Calculated properties

Task: estimate the derived from Boltzmann transport at a constant relaxation time (r2SCAN's bands fitted to HSE06's, with spin-orbit coupling), and from Boltzmann transport with scattering in proportion to the density of states (r2SCAN's bands fitted to HSE06's, with spin-orbit coupling) result for NiHf$_{3}$S$_{6}$ in R$\bar{3}$, no. 148.
Answer: S (undoped, T = 300 K, consensus of the CRTA and DOS scattering models) -2 uV/K

Q: What does r2SCAN meta-GGA give for Sr$_{2}$AgFe$_{2}$N$_{3}$ in C2/c, no. 15?
A: The m*$_{DOS}$ (electrons) is 1.9 m_0, the effective DOS N$_{c}$ (T = 300 K) is 6.4e+19 cm^-3, the energy separation to the next conduction band of the same spin is 0.21 eV, the hole effective mass is 1.7 m_0, the hole density-of-states effective mass is 3.8 m_0 and the effective density of states in the valence band at room temperature is 1.8e+20 cm^-3.